First-principles data

TaPt2S4Te2 (#12); r2SCAN; volume of the unit cell 428.5 Å³; number of formula units Z 2; volume per atom 23.80 Å³
TmErCo2As2 (P63/mmc); PBE; cell volume (12 atoms) 213.8 Å³